Computed values

MgCo (No. 227) by HSE06 (remark: doubtful) → energy of formation -0.06 eV/atom